Formula	Symmetry	Functional	Result
chalcopyrite Ga₀.₅Al₀.₅P	-	DFT-r2SCAN	field gradient Vzz (Ga) -0.03 ×10²¹ V/m²; field gradient's asymmetry (Ga) 0.00; quadrupole coupling size (Ga) 0.123 MHz; highest NQR line (Ga) 0.062 MHz; field gradient Vzz (Al) 0.008 ×10²¹ V/m²; field gradient's asymmetry (Al) 0.00
RbNaCuF6	Ima2	DFT-r2SCAN	field gradient Vzz (Rb) -3.26 ×10²¹ V/m²; field gradient's asymmetry (Rb) 0.83; quadrupole coupling size (Rb) 10.5 MHz; highest NQR line (Rb) 5.85 MHz; field gradient Vzz (Na) -2.11 ×10²¹ V/m²; field gradient's asymmetry (Na) 0.37
CrP2O6	C2/c	r2SCAN+U	field gradient Vzz (Cr) 10.5 ×10²¹ V/m²; field gradient's asymmetry (Cr) 0.04; quadrupole coupling size (Cr) 38.1 MHz; highest NQR line (Cr) 19.1 MHz; field gradient Vzz (P) -7.45 ×10²¹ V/m²; field gradient's asymmetry (P) 0.34
C16H16BrNO2	P-1	r2SCAN+rVV10	field gradient Vzz (N) -10.8 ×10²¹ V/m²; field gradient's asymmetry (N) 0.02; quadrupole coupling size (N) 5.34 MHz; highest NQR line (N) 4.03 MHz; field gradient Vzz (Br) 68.0 ×10²¹ V/m²; field gradient's asymmetry (Br) 0.02
Fr₂YbInI₆	Fm-3m, No. 225	r2SCAN+rVV10	field gradient Vzz (Fr) -0.06 ×10²¹ V/m²; field gradient's asymmetry (Fr) 0.38; field gradient Vzz (In) -0.05 ×10²¹ V/m²; field gradient's asymmetry (In) 0.72; quadrupole coupling size (In) 0.846 MHz; highest NQR line (In) 0.135 MHz
Na₃U₂HfN₆	C2/m, No. 12	DFT-r2SCAN	field gradient Vzz (Hf) 23.4 ×10²¹ V/m²; field gradient's asymmetry (Hf) 0.00; quadrupole coupling size (Hf) 1910 MHz; highest NQR line (Hf) 409 MHz
Ca₆ZnAl	I4/mmm, No. 139	DFT-r2SCAN	field gradient Vzz (Zn) -1.02 ×10²¹ V/m²; field gradient's asymmetry (Zn) 0.00; quadrupole coupling size (Zn) 3.00 MHz; highest NQR line (Zn) 0.900 MHz; field gradient Vzz (Al) 0.32 ×10²¹ V/m²; field gradient's asymmetry (Al) 0.00
Ba2Pd6GaAl	R-3m	DFT-r2SCAN	field gradient Vzz (Ba) -3.07 ×10²¹ V/m²; field gradient's asymmetry (Ba) 0.00; quadrupole coupling size (Ba) 17.5 MHz; highest NQR line (Ba) 8.77 MHz; field gradient Vzz (Ga) -12.8 ×10²¹ V/m²; field gradient's asymmetry (Ga) 0.00
CaGa₄O₇	Pmn2₁, No. 31	DFT-r2SCAN	field gradient Vzz (Ca) 1.64 ×10²¹ V/m²; field gradient's asymmetry (Ca) 0.17; quadrupole coupling size (Ca) 1.61 MHz; highest NQR line (Ca) 0.345 MHz
Ca3PBr3	I4132	r2SCAN+rVV10	field gradient Vzz (Ca) 1.60 ×10²¹ V/m²; field gradient's asymmetry (Ca) 0.68; quadrupole coupling size (Ca) 1.58 MHz; highest NQR line (Ca) 0.321 MHz; field gradient Vzz (P) 0.31 ×10²¹ V/m²; field gradient's asymmetry (P) 0.00
ordered Hg₀.₂₅Cd₀.₇₅Se	P-43m, No. 215	r2SCAN+rVV10	field gradient Vzz (Hg) 0.00 ×10²¹ V/m²; field gradient Vzz (Cd) -0.40 ×10²¹ V/m²; field gradient's asymmetry (Cd) 0.00; field gradient Vzz (Se) 5.46 ×10²¹ V/m²; field gradient's asymmetry (Se) 0.00
Ba2Pd6AlB	R-3m	DFT-r2SCAN	field gradient Vzz (Ba) -2.46 ×10²¹ V/m²; field gradient's asymmetry (Ba) 0.00; quadrupole coupling size (Ba) 14.0 MHz; highest NQR line (Ba) 7.02 MHz; field gradient Vzz (Pd) -7.94 ×10²¹ V/m²; field gradient's asymmetry (Pd) 0.17
Y₅ZnS₄	I4/m, No. 87	DFT-r2SCAN	field gradient Vzz (Zn) -0.92 ×10²¹ V/m²; field gradient's asymmetry (Zn) 0.00; quadrupole coupling size (Zn) 2.73 MHz; highest NQR line (Zn) 0.818 MHz; field gradient Vzz (S) -0.95 ×10²¹ V/m²; field gradient's asymmetry (S) 0.77
NiSeO₃	Pnma, No. 62	r2SCAN+U	field gradient Vzz (Ni) -2.14 ×10²¹ V/m²; field gradient's asymmetry (Ni) 0.87; quadrupole coupling size (Ni) 8.38 MHz; highest NQR line (Ni) 4.69 MHz; field gradient Vzz (Se) -36.8 ×10²¹ V/m²; field gradient's asymmetry (Se) 0.10
Sc4TiZn5	P4/mmm	DFT-r2SCAN	field gradient Vzz (Ti) 0.90 ×10²¹ V/m²; field gradient's asymmetry (Ti) 0.97; quadrupole coupling size (Ti) 5.35 MHz; highest NQR line (Ti) 1.03 MHz
C₃₀H₃₀CoN₄O₁₀	P-1, No. 2	r2SCAN+rVV10	field gradient Vzz (Co) 9.85 ×10²¹ V/m²; field gradient's asymmetry (Co) 0.59; quadrupole coupling size (Co) 100 MHz; highest NQR line (Co) 20.6 MHz
K₂SrZrSe₄	P2/m, No. 10	r2SCAN+rVV10	field gradient Vzz (Sr) -2.99 ×10²¹ V/m²; field gradient's asymmetry (Sr) 0.88; quadrupole coupling size (Sr) 22.1 MHz; highest NQR line (Sr) 3.44 MHz; field gradient Vzz (Zr) -7.45 ×10²¹ V/m²; field gradient's asymmetry (Zr) 0.27
Ca2TeO5	C2/c	DFT-r2SCAN	field gradient Vzz (Ca) -3.05 ×10²¹ V/m²; field gradient's asymmetry (Ca) 0.94; quadrupole coupling size (Ca) 3.01 MHz; highest NQR line (Ca) 0.584 MHz; field gradient Vzz (Te) 23.2 ×10²¹ V/m²; field gradient's asymmetry (Te) 0.08
Ca₅LaAg₆	Cmmm, No. 65	DFT-r2SCAN	field gradient Vzz (La) 1.69 ×10²¹ V/m²; field gradient's asymmetry (La) 0.81; quadrupole coupling size (La) 8.43 MHz; highest NQR line (La) 1.68 MHz
SrLa₂H₈	Immm, No. 71	DFT-r2SCAN	field gradient Vzz (Sr) 2.17 ×10²¹ V/m²; field gradient's asymmetry (Sr) 0.42; quadrupole coupling size (Sr) 16.0 MHz; highest NQR line (Sr) 2.63 MHz; field gradient Vzz (La) -5.52 ×10²¹ V/m²; field gradient's asymmetry (La) 0.20
Ba4SrInAl5	P-6m2	DFT-r2SCAN	field gradient Vzz (Sr) -1.22 ×10²¹ V/m²; field gradient's asymmetry (Sr) 0.00; quadrupole coupling size (Sr) 8.96 MHz; highest NQR line (Sr) 1.49 MHz; field gradient Vzz (In) 3.26 ×10²¹ V/m²; field gradient's asymmetry (In) 0.00
VCoPt₃	C2/c, No. 15	DFT-r2SCAN	field gradient Vzz (V) 1.31 ×10²¹ V/m²; quadrupole coupling size (V) 1.64 MHz; highest NQR line (V) 0.351 MHz; field gradient Vzz (Co) -4.52 ×10²¹ V/m²; field gradient's asymmetry (Co) 0.81
EuPd3B	Pm-3m	DFT-r2SCAN	field gradient Vzz (Eu) 0.00 ×10²¹ V/m²; field gradient Vzz (Pd) -6.94 ×10²¹ V/m²; field gradient's asymmetry (Pd) 0.00; quadrupole coupling size (Pd) 111 MHz; highest NQR line (Pd) 33.2 MHz; field gradient Vzz (B) 0.01 ×10²¹ V/m²
AuGeTe₃	C2/m, No. 12	r2SCAN+rVV10	field gradient Vzz (Ge) -1.33 ×10²¹ V/m²; quadrupole coupling size (Ge) 6.30 MHz; highest NQR line (Ge) 1.05 MHz